DFT results

Sr$_{3}$Cu$_{2}$O$_{6}$ (Cmmm, no. 65) by HSE06+D3 → unit-cell volume (22 atoms) 306.0 Å³
MgZr$_{3}$Cu$_{2}$NiAl$_{2}$ (Amm2, no. 38) by r²SCAN+SOC → unit-cell volume 302.2 Å³, number of atoms in the cell 18, volume per atom 16.79 Å³
Fe$_{2}$PtPdNi$_{4}$ (Pmmm, no. 47) by PET-OMat-S (machine-learned potential) → unit-cell volume 98.75 Å³, number of formula units Z 1
Zn$_{4}$SnSe$_{5}$ (I4/mmm, no. 139) by MACE-MPA-0 (machine-learned potential) → unit-cell volume (20 atoms) 421.0 Å³
SrAgAs (P63/mmc) by DFT (r2SCAN) → unit-cell volume 149.4 Å³, number of formula units Z 2
InPbTe (R$\bar{3}$m, no. 166) by rev-vdW-DF2 → unit-cell volume (hexagonal axes) 689.8 Å³, number of formula units Z 6
Zr$_{2}$FeRh (P4/mmm, no. 123) by DFT (r2SCAN) → unit-cell volume 68.10 Å³, number of atoms in the cell 4
TiV$_{2}$Tc$_{2}$Co (Pmma, no. 51) by DFT (r2SCAN) → unit-cell volume 162.2 Å³, number of formula units Z 2
Na$_{3}$VOS$_{3}$ (R3m, no. 160) by DFT (r2SCAN) → unit-cell volume (hexagonal axes, Z = 3) 478.1 Å³, volume per atom 19.92 Å³
Cs4CuAgAs2 (C2/m, no. 12) by DFT (PBEsol) → unit-cell volume 548.7 Å³, number of atoms in the cell 16
TaZn$_{2}$ (Fd$\bar{3}$m, no. 227) by revPBE → unit-cell volume 365.9 Å³, number of formula units Z 8, volume per atom 15.25 Å³
Ge$_{2}$ScGaTe$_{5}$ (P3m1, no. 156) by rev-vdW-DF2 → unit-cell volume 250.7 Å³, number of atoms in the cell 9
Ni$_{4}$Au$_{3}$In$_{2}$ (C2/m, no. 12) by DFT (PBEsol) → unit-cell volume (18 atoms) 262.2 Å³
Na8SrZnW2N8 (C2) by hybrid DFT (HSE06) → unit-cell volume (Z = 2) 609.2 Å³, volume per atom 15.23 Å³
PbCuF$_{6}$ (P$\bar{1}$, no. 2) by r²SCAN+U → unit-cell volume (8 atoms) 109.4 Å³
Nb5CrMn4 (P4/mmm) by DFT (r2SCAN) → unit-cell volume 143.5 Å³, number of atoms in the cell 10, volume per atom 14.35 Å³